First-principles data

Task: estimate the rev-vdW-DF2 result for LaSnSe [P4/nmm].
Answer: unit-cell volume 168.8 Å³ and number of atoms in the cell 6

Task: estimate the DFT (PBEsol) result for AgCo2Cu2 [I4mm].
Answer: unit-cell volume (Z = 2) 120.9 Å³

Task: estimate the DFT (r2SCAN) result for Ag2Sn2Sr [C2/m].
Answer: unit-cell volume 256.7 Å³ and number of formula units Z 2

Q: What does r2SCAN+U give for Mg24O32PdV3Zn4 [Immm]?
A: The unit-cell volume is 1226 Å³ and the number of atoms in the cell is 128.

Task: estimate the DFT (PBEsol) result for FRbS2Sn [P21/m].
Answer: unit-cell volume (10 atoms) 235.7 Å³

Task: estimate the DFT (PBEsol) result for Ca3GeSe4 [Pm-3m].
Answer: unit-cell volume (8 atoms) 196.0 Å³

Task: estimate the DFT (PBEsol) result for AgAu4Ga [Cmmm].
Answer: unit-cell volume (12 atoms) 201.1 Å³

Q: What does HISS+SOC give for Ag2CuS8Ti3 [R-3m]?
A: The unit-cell volume (hexagonal axes, Z = 3) is 814.2 Å³.

Task: estimate the MACE-MPA-0 (machine-learned potential) result for Ag2Cu4NiZn [P4/mmm].
Answer: unit-cell volume 109.1 Å³ and number of atoms in the cell 8

Q: What does MEAM (force field) give for L10 CoNi [P4/mmm]?
A: The unit-cell volume is 22.03 Å³ and the number of formula units Z is 1.

Task: estimate the DFT (r2SCAN) result for Ga3InP3Sb [Cm].
Answer: unit-cell volume 378.8 Å³ and number of atoms in the cell 16

Q: What does DFT (r2SCAN) give for Ba2O6ThTi [P4/mmm]?
A: The unit-cell volume is 157.5 Å³ and the number of formula units Z is 1.